Hf₆Rh₇Al₁₆(110) (Fm3̄m, #225), outermost layer 2 Al, subsurface 2 Hf | r2SCAN | E_vac − EF: 4.35 eV
CaRuIrSi₂(100) (I4̄m2, #119), 6.2 Å thick film | r2SCAN+SOC | E_vac − EF: 4.31 eV
SrLaIr₂Ge₄(010) (Amm2, #38), 8.8 Å thick film | r2SCAN | E_vac − EF: 3.56 eV
Hf₂IrAl₃(101) (P2₁/m, #11) | r2SCAN | E_vac − EF: 4.27 eV
Cu3O2(AsF6) (C2/m), (110) surface, ending in F over F and F | r2SCAN+rVV10 | E_vac − EF: 6.68 eV
Pt3Ga7 (Im-3m), (111) surface | r2SCAN | E_vac − EF: 4.13 eV
Ir2NiSi (I4/mcm), (112) surface | r2SCAN | E_vac − EF: 4.97 eV
arsenopyrite-type RhP2 (P21/c), (100) surface, 5.3 Å film | optB88-vdW (remark: doubtful) | E_vac − EF: 5.16 eV
YbNi4As2 (P42/mnm), (001) surface, 3.7 Å film | r2SCAN+rVV10 | E_vac − EF: 4.17 eV
Co₃Pd(202̄1) (P6₃/mmc, #194) | r2SCAN | E_vac − EF: 4.68 eV
LaTiNbIr₂(001) (I4̄m2, #119), outermost layer Ir, subsurface TiNb | r2SCAN | E_vac − EF: 4.11 eV
SrLaZn₂Si₂, (11-20) film, thickness ≈ 8 Å, indices referred to the ordered cell | r2SCAN | E_vac − EF: 3.31 eV
AuSn (P21/m), (100) surface, ending in Sn over Au | r2SCAN | E_vac − EF: 4.43 eV
Rh2Ni3, (001) film, about 13 Å thick ({110} on the underlying cubic axes), with Pt for the outermost Ni | HSE06 (remark: doubtful) | E_vac − EF: 5.10 eV
LaRhSi(111) (P2₁3, #198), outermost layer La, subsurface Si | r2SCAN | E_vac − EF: 3.72 eV
W2NiB2 (Immm), (001) surface, ending in NiB2 over W | r2SCAN | E_vac − EF: 5.21 eV
NiPd₃(102) (P4/mmm, #123), outermost layer Pd, subsurface NiPd | r2SCAN | E_vac − EF: 4.94 eV
Hf₃Rh₂NiGa₃(101̄0) (P6̄2m, #189), 6.1 Å thick film | PBEsol | E_vac − EF: 4.06 eV
YHfB₄(112̄4) (P6/mmm, #191) | r2SCAN | E_vac − EF: 3.40 eV
CaIn2Ir4Ge4 (I-42m), (100) surface, 10.3 Å film | r2SCAN | E_vac − EF: 4.60 eV
LaAg₂Al₂(100) (P4/nmm, #129), 11.0 Å thick film | GAM | E_vac − EF: 3.60 eV
La3PdAl3Ge2 (P-62m), (0001) surface, ending in La3Pd over Al3Ge2 | r2SCAN | E_vac − EF: 2.97 eV
BaNbS₃(101̄1) (P6₃/mmc, #194), outermost layer half a layer of S, subsurface BaS | r2SCAN | E_vac − EF: 4.03 eV
CaCo₂Ge₂(103) (I4/mmm, #139), outermost layer Co, subsurface Ge | r2SCAN | E_vac − EF: 3.85 eV
La₅Ir₄Sn₁₀(210) (P4/mbm, #127), outermost layer Sn (out of LaSn), subsurface LaIrSn (out of LaIr₂Sn₂) and LaSn | r2SCAN | E_vac − EF: 3.70 eV
PuNi3-type YIr₃(101̄1), outermost layer Y, subsurface Ir | r2SCAN | E_vac − EF: 3.13 eV
Co₂Zn(011̄1) (P3̄m1, #164) | r2SCAN+rVV10 | E_vac − EF: 4.97 eV
HfZrCoAs, (100) film, about 10 Å thick (on the ordered crystal's own axes), with Sb for the outermost As | r2SCAN | E_vac − EF: 4.18 eV
Au₂AgAl(001) (P4/mmm, #123), outermost layer half a layer of Ag, subsurface Au | r2SCAN | E_vac − EF: 3.93 eV
Ni3Ga4 (R-3m), (01-15) surface, no spin | r2SCAN | E_vac − EF: 4.52 eV
Fe₇CoRh₆(145̄0) (R3̄, #148) | r2SCAN | E_vac − EF: 4.80 eV
ordered Hf₀.₇₅Ti₀.₂₅N(101̄1) (R3̄m, #166), outermost layer N, subsurface N, Hf and Hf | r2SCAN | E_vac − EF: 4.39 eV